PBEsol gives anti-ThCr2Si2-type La2BiO2 a unit cell volume of 228.2 Å³ and a number of formula units Z of 2.